First-principles data

Q: What does r2SCAN+U give for WKF5 in C2/c, #15?
A: The K 3p orbital occupancy per atom is 6.0, the occupied K 3p band center relative to the valence band maximum is -12.00 eV, the W 5d orbital occupancy per atom is 3.3, the occupied W 5d band center relative to the valence band maximum is -3.87 eV, the F 2p orbital occupancy per atom is 5.6 and the occupied F 2p band center relative to the valence band maximum is -4.83 eV.